DFT results

Task: estimate the r²SCAN result for BaAu3Al2 [#63].
Answer: electronic density of states N(EF) with SO coupling 0.43 per eV per atom

Q: What does r2SCAN+rVV10 give for BaAu2SnSb [#119]?
A: The electronic density of states N(EF) with SO coupling is 0.37 per eV per atom.

Q: What does r2SCAN+rVV10 give for Y8Sb3Te4S [#166]?
A: The electronic density of states N(EF) with SO coupling is 0.36 per eV per atom.

Task: estimate the r²SCAN result for Hf3FeGa3 [#12].
Answer: electronic density of states N(EF) with SO coupling 0.44 per eV per atom